Q: What does r2SCAN give for hexagonal Pb6Se5Te in P-6m2?
A: The enthalpy of formation is -0.5 eV per atom.

Q: What does r2SCAN give for sulvanite-type Cu3NbSe4?
A: The enthalpy of formation is -0.6 eV per atom.

Task: estimate the r2SCAN result for monoclinic GaLiO4Zn2 in Pc.
Answer: enthalpy of formation -1.9 eV per atom

Task: estimate the r2SCAN+rVV10 result for LuBiCl6 in R-3.
Answer: enthalpy of formation -1.9 eV per atom

Q: What does r2SCAN give for orthorhombic H4Li4Pd in Cmcm?
A: The enthalpy of formation is -0.4 eV per atom.

Task: estimate the r2SCAN result for orthorhombic BiO7Ti8 in Cmmm.
Answer: enthalpy of formation -2.5 eV per atom

Task: estimate the PET-OMat-S (machine-learned potential) result for Cd4Zn4Se3Te5 in Pm.
Answer: enthalpy of formation -0.5 eV per atom

Task: estimate the SevenNet-l3i5 (machine-learned potential) result for orthorhombic As4In6NP in Pmm2 (m/n superlattice, m = 1, n = 1).
Answer: enthalpy of formation -0.1 eV per atom

Task: estimate the r2SCAN result for Lu2O2S in P-3m1.
Answer: enthalpy of formation -3.5 eV per atom

Task: estimate the rev-vdW-DF2 result for Lu2OBrCl5 in Cm.
Answer: enthalpy of formation -2.1 eV per atom

Task: estimate the r2SCAN+rVV10 result for orthorhombic FePSc in Pnma.
Answer: enthalpy of formation -1.1 eV per atom

Task: estimate the r2SCAN result for MnV2O4 in I41/amd.
Answer: enthalpy of formation -2.5 eV per atom

Task: estimate the r2SCAN result for NaCl-type PZr.
Answer: enthalpy of formation -1.5 eV per atom

Q: What does r2SCAN+rVV10 give for orthorhombic I4SnTh4 in Ibam?
A: The enthalpy of formation is -0.8 eV per atom.

Task: estimate the r2SCAN result for orthorhombic BeKScTe3 in Cmcm.
Answer: enthalpy of formation -1.1 eV per atom

Q: What does r2SCAN+U give for rhombohedral CrF6KPd in R-3m?
A: The enthalpy of formation is -2.5 eV per atom.

Q: What does r2SCAN give for cubic Ag3O4Sr in Pm-3n?
A: The enthalpy of formation is -1.0 eV per atom.

Task: estimate the PBEsol result for rhombohedral B2O6TaTl in R-3.
Answer: enthalpy of formation -2.4 eV per atom

Task: estimate the r2SCAN result for orthorhombic AlLi3P2 in Ibam.
Answer: enthalpy of formation -0.9 eV per atom

Task: estimate the r2SCAN+D4 result for tetragonal As2Cl4F6 in P4/n.
Answer: enthalpy of formation -1.7 eV per atom

Q: What does r2SCAN give for tetragonal AsCrSr in P4/nmm?
A: The enthalpy of formation is -0.8 eV per atom.

Q: What does r2SCAN+rVV10 give for NaAs4O6Br in P-31m?
A: The enthalpy of formation is -1.4 eV per atom.

Task: estimate the r2SCAN+D4 result for monoclinic C2HfN4 in C2/m.
Answer: enthalpy of formation -0.6 eV per atom

Task: estimate the PBE result for monoclinic MgMnN4Si2 in Pc.
Answer: enthalpy of formation -0.9 eV per atom